First-principles data

According to r2SCAN, La$_3$NbO$_7$ (space group C222$_1$, #20) has a D$_{calc}$ of 6.14 g/cm3.
At the r²SCAN+rVV10 level, AlHTe (space group C2/m, #12) shows a D$_{calc}$ of 4.02 g/cm3, a formation energy with respect to competing phases of -1 meV atom⁻¹ and a cohesive energy of 3.19 eV per atom.
According to r2SCAN, Ba$_3$In$_2$Sn$_2$ (space group Immm, #71) has a D$_{calc}$ of 5.42 g/cm3, a formation energy with respect to competing phases of 18 meV atom⁻¹, a cohesive energy of 3.24 eV per atom and a density of states at the Fermi level of 0.35 per eV per atom.
At the r²SCAN+D4 level, ScAsTe (space group Pnma, #62) shows a D$_{calc}$ of 6.17 g/cm3 and a formation energy with respect to competing phases of 30 meV atom⁻¹.
According to r²SCAN+rVV10, Sm$_3$GaO$_6$ (space group Cmc2$_1$, #36) has a D$_{calc}$ of 7.26 g/cm3 and a formation energy with respect to competing phases of -14 meV atom⁻¹.
According to r2SCAN, Al$_3$Au$_4$Zn (space group P4/mmm, #123) has a D$_{calc}$ of 12.11 g/cm3, an average nearest-neighbour interatomic distance of 2.742 Å, a length of lattice vector a of 3.303 Å, a c of 11.75 Å and an average first-shell bond length around the Al site of 2.896 Å.
At the r2SCAN level, YCo$_2$Al$_2$B (space group P4/mmm, #123) shows a D$_{calc}$ of 5.33 g/cm3, a formation energy with respect to competing phases of 71 meV atom⁻¹, a cohesive energy of 4.96 eV per atom and a density of states at the Fermi level of 0.40 per eV per atom.
At the a learned potential level, amorphous Sb20Se53.6Te26.4 shows a mass density ρ$_m$ of 5.220 g/cm3 and a number density n of 31.321 atoms/nm³.
At the r2SCAN level, Ni$_3$InGa$_2$ (space group P6/mmm, #191) shows a D$_{calc}$ of 8.06 g/cm3, a formation energy with respect to competing phases of -1 meV atom⁻¹, a cohesive energy of 4.02 eV per atom and a density of states at the Fermi level of 0.45 per eV per atom.
At the r²SCAN+U level, Cr$_2$O$_3$ (space group R-3c, #167) shows a D$_{calc}$ of 5.20 g/cm3 and a formation energy with respect to competing phases of -156 meV atom⁻¹. When it is measured, the density is 5.21 g/cm³ (eskolaite, 298 K).
According to r²SCAN+rVV10, Rb$_2$CuCl$_7$ (space group I4/mmm, #139) (remark: elastically unstable) has a D$_{calc}$ of 2.96 g/cm3.
According to r2SCAN, TiSn$_2$O$_4$ (space group P4$_2$/mbc, #135) has a D$_{calc}$ of 5.38 g/cm3, a formation energy with respect to competing phases of 23 meV atom⁻¹ and a cohesive energy of 5.43 eV per atom.
At the r2SCAN level, Sc$_3$Zr$_3$MnTe$_2$ (space group P-62m, #189) shows a D$_{calc}$ of 5.95 g/cm3.
According to r2SCAN, amorphous Co45Fe29P17B9 (remark: a learned potential made the glass) has a material density of 7.561 g/cm3, a mean coordination number of 11.9, an avg. bond length of 2.470 Å and a formation energy relative to the pure elements of -0.114 eV per atom.
At the r²SCAN+rVV10 level, Ba$_7$SrAu$_3$ (space group Cm, #8) shows a D$_{calc}$ of 4.87 g/cm3.
According to r2SCAN, AgAuCd2Ga2Te6 (space group P1) has a D$_{calc}$ of 6.195 g/cm3, an average nearest-neighbour interatomic distance of 2.682 Å, a length of lattice vector a of 7.755 Å, a lattice parameter b of 7.761 Å, a c of 7.826 Å and a mean interatomic distance between silver and its 4 nearest neighbouring atoms of 2.773 Å.
At the r2SCAN level, LaNiO$_2$(O$_2$) (space group P-1, #2) shows a D$_{calc}$ of 5.66 g/cm3, a formation energy with respect to competing phases of 185 meV atom⁻¹ and a cohesive energy of 5.22 eV per atom.
According to r2SCAN, Pb2SnMgSe4 (space group Pm) has a D$_{calc}$ of 5.698 g/cm3, an average nearest-neighbour interatomic distance of 2.683 Å, a length of lattice vector a of 7.369 Å, a lattice parameter b of 4.023 Å, a c of 8.987 Å and a conventional-cell β of 107.2 deg.
At the r2SCAN level, amorphous Cu70Zr18Si12 (remark: a learned potential made the glass) shows a material density of 7.731 g/cm3 and a formation energy relative to the pure elements of -0.137 eV per atom.
According to r2SCAN, amorphous Mo-Si (23 at.% Si, balance Mo) (remark: a learned potential made the glass) has a material density of 8.78 g/cm3.
According to r2SCAN, Nb$_2$Cu$_5$Al (space group Pmmm, #47) has a D$_{calc}$ of 7.919 g/cm3, an average nearest-neighbour interatomic distance of 2.672 Å, a length of lattice vector a of 3.746 Å, a lattice parameter b of 3.830 Å, a c of 7.755 Å and a mean Cu-site bond distance (CN = 12) of 2.701 Å.
According to r²SCAN+U, CoSc$_2$ZrO$_6$ (space group I4/mmm, #139) has a D$_{calc}$ of 3.58 g/cm3 and a formation energy with respect to competing phases of 341 meV atom⁻¹.
According to r2SCAN, Pd$_3$InSnBi (space group R3, #146) has a D$_{calc}$ of 10.14 g/cm3, an average nearest-neighbour interatomic distance of 2.758 Å, a length of lattice vector a of 6.347 Å, a c of 10.72 Å and a mean Pd-site bond distance (CN = 8) of 2.851 Å.
According to r²SCAN+rVV10, amorphous Si-Zn-O (cation ratio Si:Zn = 86:14) (remark: a learned potential made the glass) has a material density of 2.51 g/cm3.